First-principles data

When Br at an interstitial site (Br_i) in Ga4SnSb2Te in I-42m, No. 121 is calculated with r2SCAN+rVV10, against HSE06's band edges, the defect's donor level, below the conduction-band bottom is 0.02 eV, the defect's acceptor level, above the valence-band top is 0.77 eV and the defect's deepest level, from the nearer band edge is 0.02 eV.

We ran r2SCAN+rVV10, against HSE06's band edges on H at an interstitial site (H_i) in Cd2ZnGaSbTe3 in Pmn21, No. 31 and found that its defect's donor level, below the conduction-band bottom is 0.49 eV, its defect's acceptor level, above the valence-band top is 0.85 eV, its defect's deepest level, from the nearer band edge is 0.49 eV and its formation energy of interstitial H⁺ at the valence-band top is 1.00 eV.